AlSi₂NbO₈ (I4̄m2) by RPBE → theoretical band gap 3.23 eV
Ga₃Zn₃Nb (R3̄m) by r2SCAN meta-GGA → theoretical density 7.07 g cm⁻³, energy above the lowest-energy combination of other phases -2 meV/atom, E_coh 2.97 eV per atom, D(EF) 0.20 per eV per atom
MoNbAgO₆ (P1̄) by r2SCAN meta-GGA → theoretical Kane energy parameter of the lowest vertical band-to-band transition 0.05 eV
VSe (P63/mmc) by DFT (PBEsol) (remark: not the ground state) → theoretical density 6.502 g cm⁻³, mean nearest-neighbor separation 2.551 Å, lattice parameter along the a axis 3.646 Å, c 5.764 Å, mean Se-site bond distance (CN = 6) 2.551 Å [experiment: a = 3.587, c = 5.989 Å (hexagonal)]